CsCmTe₂ (P6₃/mmc, No. 194)
functional: r²SCAN+rVV10
electron mass (in the ab plane): 0.48 m_e
electron mass (along c): 0.72 m_e

Ba₂MgHfS₅ (Cmc2₁, No. 36)
functional: r²SCAN+rVV10
electron mass (along a): 0.25 m_e
electron mass (along c): 0.94 m_e
electron mass (along b): 3.3 m_e

Na2PmBiS4 (P2/m)
functional: r²SCAN
electron mass (along b): 0.21 m_e
electron mass (at 4° from a): 0.68 m_e
electron mass (at 4° from the normal to the ab plane): 1.1 m_e

Ti(PO4)F (C2/c)
functional: r²SCAN
electron mass (at 7° from c): 1.9 m_e
electron mass (at 7° from the normal to the bc plane): 2.2 m_e
electron mass (along b): 12 m_e